Computed values

## Fe5Ni4 [I4/mmm]
r²SCAN results
largest atomic moment: 3.00 μB
magnetisation: 1.946 T
size of the spin polarisation at Fermi level: 32 %
lead of parallel spins over the best other order: 103 meV per magnetic atom

## MnInO(AsO4) [Cc]
r²SCAN+U+rVV10 results
largest atomic moment: 4.19 μB
magnetisation: 0.00 T
lead of parallel spins over the best other order: -14 meV per magnetic atom